Simulation summary

At the r²SCAN with spin–orbit coupling level, Ti4TaMn5 (P4/mmm) shows a m_orb(Ta) for M ∥ a of -0.016 μB. At the r²SCAN level, Cr2P3 (C2/m) shows a relative change in magnetic moment per unit volumetric strain, (dM/M)/(dV/V) of 1.46 and a bulk modulus of elasticity of 95.4 GPa. According to PBEsol, LaCuAuAg (R3m) has a C13 of 63.45 GPa, a C33 of 99.15 GPa, a C44 of 30.16 GPa, an unscreened plasma energy averaged over polarisation directions of 4.329 eV, a ħω_p,ab of 4.819 eV and an intraband plasma energy for polarisation parallel to the c axis of 3.125 eV. At the r²SCAN level, Zr2Ni3Ge (P63/mmc) shows a hyperbolic bandwidth of 0.00 eV and an average interband ε₂ between 800 and 2500 nm of 47. According to r²SCAN+rVV10, cubic AlP(110) covered by tetragonal Si3Ge(112) [diamond structure (110)] (remark: not checked against measurements) has a valence band offset E_v(Si3Ge) − E_v(AlP) of 1.31 eV and a conduction band offset E_c(Si3Ge) − E_c(AlP) of -0.11 eV. At the HSE06 with spin–orbit coupling level, the junction between CdMgSe (Cd content 43.75%) and CdSTe (Te content 6.25%), pseudomorphic on InP(001) shows a conduction band offset E_c(CdS0.9375Te0.0625) − E_c(Cd0.4375Mg0.5625Se) of -0.557 eV, a valence band offset E_v(Cd0.4375Mg0.5625Se) − E_v(CdS0.9375Te0.0625) of -0.104 eV, a calculated energy gap of Cd0.4375Mg0.5625Se of 2.450 eV and a calculated energy gap of CdS0.9375Te0.0625 of 1.790 eV. According to r²SCAN, ScFeRu2C (P4/mmm) has an average interband ε₂ between 800 and 2500 nm of 30. At the HSE06+D3 level, ordered HgIn0.5GaAl0.5S4 (C2) shows a ΔE_f of -0.72 eV/atom. At the r²SCAN level, Pd2AuIn2 (Cmc2_1) shows a density of electronic states at ε_F of 0.32 per eV per atom. According to r²SCAN, half-Heusler MnAuSn has a n(Sn 5p) per atom summed over filled states of 3.2 and a centre of gravity of the occupied Sn 5p states with respect to the Fermi energy of -3.10 eV. According to r²SCAN, Sr2Au6Si (Fm-3m) has a total DOS at the Fermi energy calculated with SOC of 0.35 per eV per atom. According to r²SCAN, YNi3Zn2 (Cmmm) has a shortest Ni–Ni distance of 2.43 Å, a Ni–Zn nearest-neighbor distance of 2.47 Å and an Y–Ni nearest-neighbor distance of 2.87 Å.